DFT results

Crystal, Symmetry, System, Method, Remark, Result
Sc4Sb3, C2/m, -, r2SCAN, -, "electrons per atom (filled shells, Sc 3d) 1.8; band centre from the Fermi level (filled shells, Sc 3d) -2.01 eV; electrons per atom (filled shells, Sb 5s) 1.6; band centre from the Fermi level (filled shells, Sb 5s) -9.78 eV; electrons per atom (filled shells, Sb 5p) 4.0; band centre from the Fermi level (filled shells, Sb 5p) -2.97 eV"
Mg8Ag6Sn, R-3, -, r2SCAN, -, states at the Fermi level 0.36 per eV per atom
Ag4SeS, I41md, -, r²SCAN+rVV10, has imaginary modes, most imaginary phonon frequency -41 cm-1; highest phonon frequency 366 cm-1; highest longitudinal phonon frequency at gamma 366 cm-1
Ti2AlC(0001) (P63/mmc)/Ca2Pt3O8(0001) (R-3m), -, -, r²SCAN+rVV10, this method failed a lab check: work of separation, work of separation 8.27 J/m²
ScNi2B, P6222, -, r2SCAN, -, interband ε2 (0.5 eV) 65; interband ε2 (0.75 eV) 57; interband ε2 (1 eV) 29; interband ε2 (1.25 eV) 26; interband ε2 (1.5 eV) 30; interband ε2 (2 eV) 20
K2Na4Be2O5, P42/mnm, self-trapped electron, r2SCAN, no self-trapped carrier was found, trapping energy 0.00 eV
Zr3I2Br4, P3m1, -, r²SCAN+rVV10, -, "electrons per atom (filled shells, Zr 4d) 3.0; band centre from the valence band top (filled shells, Zr 4d) -2.79 eV; electrons per atom (filled shells, I 5p) 5.1; band centre from the valence band top (filled shells, I 5p) -4.66 eV; electrons per atom (filled shells, Br 4p) 5.2; band centre from the valence band top (filled shells, Br 4p) -5.66 eV"
Ga4AlP5, R3m, (0001)-plane biaxial strain: +0.8%, PBEsol, -, "hole mass (harmonic mean over directions) 0.247 m_e; energy relative to the unstrained cell 1.418 meV/atom; mean in-plane stress, positive in tension 1.521 GPa"